DFT results

With SevenNet-0 (machine-learned potential), we obtain for HgRuP2 [R3m] a volume of the unit cell (hexagonal axes) of 254.9 Å³ and a number of formula units Z of 3.
Calculations on Rb2PbCd2Se4 [C2/m] with HSE06 yield a volume of the unit cell of 574.7 Å³ and a number of formula units Z of 2.